Calculated properties

HISS run on VCo3S4 (P-43m, no. 215) finished: cell volume V (8 atoms) = 133.1 Å³, volume per atom = 16.64 Å³